DFT results

Formula, Space group, Functional, Remark, Result
Cu2 La1 Y1, "P4/mmm, no. 123", DFT-r2SCAN, -, volume of the unit cell (Z = 1) 89.65 Å³
Nb2O5, C2/m, DFT-PBEsol, doubtful: a label or description may not fit the structure that was computed, volume of the unit cell (Z = 2) 245.5 Å³
Al1 In1 Sr1, "C2/m, no. 12", DFT-r2SCAN, -, unit cell volume (Z = 4) 328.9 Å³
C15 CaAl2, -, vdW-DF2, -, unit cell volume 525.1 Å³; number of atoms in the cell 24; volume per atom 21.88 Å³